Computed values

[r2SCAN+SOC] MgInGaTe4 (space group I-4): undoped conductivity over relaxation time (a, 900 K) = 0.00079 ×10¹⁸ per Ω m s, undoped conductivity over relaxation time (c, 900 K) = 0.00058 ×10¹⁸ per Ω m s
[r2SCAN+rVV10 with HSE06 band edges] CaAgSbTe3 (space group P21/m), Co_Sb (remark: further charges may be stable): zero phonon line (hole capture at charge -2) = 0.66 eV, relaxation energy (hole capture at charge -2) = 0.25 eV, mean phonon energy (hole capture at charge -2) = 12 meV, lower bound on the Huang Rhys factor (hole capture at charge -2) = 20.8, classical barrier to nonradiative capture (hole capture at charge -2) = 0.17 eV, emission peak if radiative (hole capture at charge -2) = 0.41 eV
[r2SCAN+U] gillardite (Cu3Ni(OH)6Cl2): net moment = 0.00 μB/atom
[r2SCAN+rVV10] C3H8NO6PZn (space group P21/c): energy above hull = 78 meV/atom, cohesive energy = 4.49 eV/atom, density = 2.34 g/cm³
[r2SCAN+rVV10] C12H14I2N2Zn (space group C2/c): mean Bader basin volume (N) = 12.9 Å³, mean Bader basin volume (H) = 6.0 Å³, mean Bader basin volume (Zn) = 13.3 Å³, mean Bader basin volume (C) = 11.1 Å³, mean Bader basin volume (I) = 50.6 Å³
[r2SCAN meta-GGA] VMoPd3 (space group C2/m): mean Bader basin volume (V) = 10.5 Å³, mean Bader basin volume (Mo) = 14.3 Å³, mean Bader basin volume (Pd) = 16.4 Å³
[r2SCAN meta-GGA] CoGaB (space group Pmma): energy of formation = -0.14 eV/atom
[r2SCAN meta-GGA] V2Ru (space group C2/m): interband ε2 (0.5 eV) = 84, interband ε2 (0.75 eV) = 54, interband ε2 (1 eV) = 45, interband ε2 (1.25 eV) = 42, interband ε2 (1.5 eV) = 39, interband ε2 (2 eV) = 31
[r2SCAN with HSE06 band edges] LaSiP3 (space group P21/c), C_P, 4e site (0.16, 0.06, 0.46) (remark: further charges may be stable): unpaired electrons (charge 0) = 1, unpaired electrons (charge -1) = 0.00
[r2SCAN meta-GGA] Al2ZrO5 (space group Pbam): shear modulus = 124 GPa, Young's modulus = 311 GPa
[r2SCAN+rVV10 with HSE06 band edges] hexagonal CsCdBr3, Cs_i, at the allowed chemical potentials that minimize its formation energy (remark: further charges may be stable): formation energy with Fermi level at valence band top (charge +1) = -0.30 eV, formation energy with Fermi level at valence band top (charge 0) = 2.62 eV
[r2SCAN+U] Li7Fe5O12 (space group C2): hole mass (at 2° from [101]) = 4.5 m_e, hole mass (along b) = 7.4 m_e, hole mass (at 20° from a) = 12 m_e